First-principles data

When Sn₆InRh₄ (space group I4̄2m) is calculated with DFT (PBEsol), the unit cell volume is 456.1 Å³, the number of formula units Z is 2 and the volume per atom is 20.73 Å³.
We ran r²SCAN+rVV10 on Be₂CdSe₃ (space group Cmc2₁) and found that its unit cell volume (24 atoms) is 483.1 Å³ and its volume per atom is 20.13 Å³.
When GaAuAg₂F₆ (space group C2/m) is calculated with HSE06 hybrid DFT, the unit cell volume (Z = 2) is 300.4 Å³ and the volume per atom is 15.02 Å³.
When Nd₂BaS₄ (space group Pnma) is calculated with r2SCAN meta-GGA, the unit cell volume is 774.8 Å³ and the number of atoms in the cell is 28.